When Ti2Br (R-3m, No. 166) is calculated with HSE06+D3, the conventional cell volume (hexagonal axes, Z = 6) is 325.8 Å³.

When Pb2CaSrS6 (I-42m, No. 121) is calculated with SevenNet-l3i5 (machine-learned potential), the conventional cell volume is 560.1 Å³ and the number of atoms in the cell is 20.

When Cd5MgTe6 (C222, No. 21) is calculated with PBEsol, the conventional cell volume (24 atoms) is 817.7 Å³.

We ran PBEsol on Al2VBiO6 (R3, No. 146) and found that its conventional cell volume (hexagonal axes, Z = 3) is 309.4 Å³ and its volume per atom is 10.31 Å³.

We ran r2SCAN on SnZnSr (P63/mmc, No. 194) and found that its conventional cell volume (6 atoms) is 169.3 Å³.

When MnPtNi4 (C2/m) is calculated with PBEsol, the conventional cell volume is 138.3 Å³ and the number of atoms in the cell is 12.

We ran MACE-MPA-0 (machine-learned potential) on Au2Ni4MnMgN2 (I4/mmm, No. 139) (remark: not the ground state) and found that its conventional cell volume is 240.3 Å³, its number of formula units Z is 2 and its volume per atom is 12.01 Å³.

We ran r2SCAN on Na4Zn4AsP3 (P-43m) and found that its conventional cell volume is 229.1 Å³ and its number of atoms in the cell is 12.

When Au3Ni2Y3 (P-62m, No. 189) is calculated with MACE-MPA-0 (machine-learned potential), the conventional cell volume is 162.1 Å³ and the number of atoms in the cell is 8.

When CuSn2 (Pnma) is calculated with r2SCAN, the conventional cell volume (12 atoms) is 256.8 Å³ and the volume per atom is 21.40 Å³.

When SnAl2ZnLa (I4mm, No. 107) is calculated with PBEsol, the conventional cell volume is 214.7 Å³ and the number of formula units Z is 2.

When HfTa2Nb5 (P4/mmm) is calculated with r2SCAN, the conventional cell volume (8 atoms) is 148.0 Å³ and the volume per atom is 18.50 Å³.

We ran LDA on GaIn2AsSb2 (I-4m2, No. 119) and found that its conventional cell volume (Z = 2) is 356.1 Å³ and its volume per atom is 29.68 Å³.

We ran r2SCAN on Al4Sb3As (R-3m, No. 166) and found that its conventional cell volume (hexagonal axes, 24 atoms) is 530.8 Å³.

When HI3 (P-1, No. 2) is calculated with r2SCAN+rVV10, the conventional cell volume (8 atoms) is 277.6 Å³.

When ZnMg3O4 (C2/m, No. 12) is calculated with PBE, the conventional cell volume is 155.9 Å³ and the number of formula units Z is 2.

When AuY2Mg (P4/mmm, No. 123) is calculated with LDA, the conventional cell volume is 92.07 Å³ and the number of atoms in the cell is 4.

When Zn3Mg3Se5Te (P3m1, No. 156) is calculated with r2SCAN, the conventional cell volume (Z = 1) is 305.3 Å³ and the volume per atom is 25.44 Å³.

We ran r2SCAN on MoZr2CN (P4/nmm, No. 129) and found that its conventional cell volume is 133.2 Å³ and its number of formula units Z is 2.

When Mg4HgS5 (R-3m) is calculated with r2SCAN, the conventional cell volume (hexagonal axes, 30 atoms) is 549.8 Å³.

We ran PBEsol on GaInP2 (P3m1, No. 156) and found that its conventional cell volume is 181.6 Å³ and its number of atoms in the cell is 8.

We ran r2SCAN on CaSc2Pt3 (P4/mmm) and found that its conventional cell volume (Z = 1) is 113.1 Å³.

We ran HSE06 on HgBaF4 (P4/mmm, No. 123) and found that its conventional cell volume is 101.9 Å³ and its number of atoms in the cell is 6.

When Ca3MgAs2N6 (P1) is calculated with r2SCAN, the conventional cell volume is 171.1 Å³, the number of atoms in the cell is 12 and the volume per atom is 14.26 Å³.